Simulation summary

Task: estimate the r2SCAN meta-GGA result for a random substitutional alloy of BAs₀.₂₃₈P₀.₇₆₂O₄ [I4̄, No. 82].
Answer: mean atomic volume 10.7 Å^3/atom